Computed values

[r2SCAN+rVV10] BiY2 (space group Pnma): principal EFG component Vzz at the Bi site = 20.8 ×10²¹ V/m², EFG asymmetry parameter η at the Bi site = 0.15, magnitude of the Bi quadrupole coupling constant = 212 MHz, maximum bismuth nuclear quadrupole resonance (NQR) frequency = 35.3 MHz
[r²SCAN] CsBF4 (space group Pnma): E_hull = 0.0 meV/atom, E_coh per atom = 4.99 eV per atom, density ρ = 3.44 g/cc [experiment: density 3.305 g/cm³ (barite type)]